First-principles data

Calculations on orthorhombic yttrium molybdate (space group #60) with r²SCAN yield a depth of the self-trapped electron's level of 1.91 eV and an electron self-trapping energy of 0.74 eV.